Calculated properties

When Br8 Cd1 Rb6 (space group Fm3̄m, cubic) is calculated with r2SCAN+rVV10, the electron band mass is 0.52 m_e.
We ran HSEsol on a neutral Nb vacancy (site 2 of 2) in TiNb2WAl12 (space group Cmm2) (48-atom cell) and found that its D(E) averaged from about 0.4 eV below to about 0.4 eV above EF is 0.171 states/eV per atom.
We ran r2SCAN on Cu3 La1 O6 Sr2 (space group P4/mmm, tetragonal) and found that its compression modulus is 115 GPa.
When the (100) surface of TlP (space group F-43m) is calculated with r2SCAN, the surface energy σ is 0.52 J/m2.
When K1 O4 Sr1 V1 (space group Pnma, orthorhombic) is calculated with r2SCAN, the average volume of potassium atoms by Bader partitioning is 18.3 Å3, the average volume of strontium atoms by Bader partitioning is 16.9 Å3, the average volume of vanadium atoms by Bader partitioning is 7.3 Å3 and the average volume of oxygen atoms by Bader partitioning is 16.3 Å3.
We ran r2SCAN with HSE06 band edges on Ga on Ti's site in TiO2-II (space group Pbcn) and found that its ZPL position for electron capture by a center of charge 0 is 3.59 eV, its structural relaxation energy after a defect of charge 0 captures an electron is 1.01 eV, its average vibrational quantum for electron capture by a centre of charge 0 is 60 meV, its lower bound to the Huang-Rhys S factor for electron capture at a centre in charge state 0 is 16.8, its classical electron capture barrier ΔEb (initial charge 0) is 1.65 eV and its emission maximum assuming radiative electron capture by a center of charge 0 is 2.58 eV.
When Ca4PtAg (space group P4/mmm) is calculated with r2SCAN, the PDOS(EF) of calcium 3d orbitals per eV per atom of Ca is 0.29, the PDOS(EF) of platinum 5d orbitals per eV per atom of Pt is 0.059 and the PDOS(EF) of silver 4d orbitals per eV per atom of Ag is 0.016.
When F3 O3 Re1 Tl2 (space group P3m1, trigonal) is calculated with r2SCAN+rVV10, the shear modulus μ is 14 GPa and the Young's modulus of elasticity is 39 GPa.
When Sr2Ag3InSn4 (space group P-4m2) is calculated with r2SCAN, the density of states at the Fermi energy is 0.24 per eV per atom.
When BaSrGa2Sn2 (space group P4mm) is calculated with PBEsol, the D(E) averaged from about 0.2 eV below to about 0.2 eV above EF is 0.674 states/eV per atom, the C11 is 28.37 GPa, the C12 is 34.22 GPa, the C13 is 28.20 GPa, the C33 is 52.56 GPa and the C44 is 11.30 GPa.
When monoclinic HfO₂ (101̄) on top of Mo (110) is calculated with r2SCAN+rVV10 (remark: this method missed its lab check), the out-of-plane static εr of the film is 16.2.
We ran r2SCAN and HSE06 on Eu2 Ge1 S4 (space group P2₁, monoclinic) and found that its static εr is 11.2.
We ran PET-OMat-S (machine-learned potential) on Au1 Ga7 (space group Fm3̄m, cubic) (remark: without LO-TO splitting) and found that its maximum zone-center phonon frequency (no LO-TO splitting) is 135 cm^-1.
We ran r2SCAN + SOC on delafossite CuNbN₂ (remark: The undoped crystal's own electrons and holes change the coefficient by 10 μV/K or more up to 10¹⁸ per cm³ at 600 K and up to 10¹⁹ at 900 K, and the second set's often at heavier doping and lower temperature too. Those values hang on the gap, and on giving electrons and holes the same relaxation time. r2SCAN usually makes a gap too narrow. HSE06 gives these bands a gap of 1.12 eV) and found that its undoped Seebeck coefficient at 300 K is -3 uV/K, its undoped Seebeck coefficient at 600 K is -10 uV/K and its undoped Seebeck coefficient at 900 K is -27 uV/K.
We ran r2SCAN+rVV10 on C₃₈H₁₂F₁₀N₄ (space group P1̄, triclinic) and found that its 2p-projected electron count per C site in the occupied bands is 2.5, its occupied C 2p band center relative to the valence band maximum is -5.84 eV, its 1s-projected electron count per H site in the occupied bands is 0.7, its occupied H 1s band center relative to the valence band maximum is -6.62 eV, its 2p-projected electron count per N site in the occupied bands is 3.3 and its occupied N 2p band center relative to the valence band maximum is -5.15 eV.
When a Cs₂GeF₆ (110)/LaYO₃ (001) junction is calculated with r2SCAN+rVV10 with HSE06 band edges, the hole barrier from Cs₂GeF₆ into LaYO₃ is -5.82 eV and the electron barrier from LaYO₃ into Cs₂GeF₆ is -3.38 eV.
We ran r2SCAN on Mg1 Sn1 (space group P6̄m2, hexagonal) (on the lattice of InSn) and found that its bulk resistivity × MFP, c direction is 7.314 10⁻¹⁶ Ω m².
When ScAlGe (space group Pnma) is calculated with r2SCAN, the reflectance at 450 nm is 51 %, the reflectance at 550 nm is 51 %, the reflectance at 633 nm is 53 % and the reflectance at 650 nm is 53 %.
We ran r2SCAN on Au2Al2Bi (space group I4/mmm) and found that its L* is 87, its color coordinate a* is 1, its b* (CIELAB color) is 1 and its CIELAB chroma C* is 1.
We ran r2SCAN+U on Ni2In2O5 (space group C2/m) and found that its max. atomic moment is 1.67 μ_B, its saturation magnetic polarisation Js is 0.00 T and its energy change from FM to the most stable non-FM ordering is -36 meV per magnetic atom.
We ran r2SCAN on MgSc2Ir (space group P4/mmm) and found that its formation energy from the elements is -0.62 eV per atom.
We ran r2SCAN on C3 N1 Nb4 (space group P2/c, monoclinic) and found that its ρλ figure of merit along the worst transport axis is 14.6 ×10⁻¹⁶ Ω m².
When the (20-1) surface of Ba2MgB2S6 (space group C2/m) (ending in S over B, from the bulk band edges) is calculated with r2SCAN, the conduction band minimum below the vacuum level is 4.24 eV.
When Al4 Bi2 O9 (021) (space group Pbam, orthorhombic) (terminated by O over AlO) is calculated with r2SCAN, the mean tensile surface stress (τ11 + τ22)/2 is 0.0 N/m.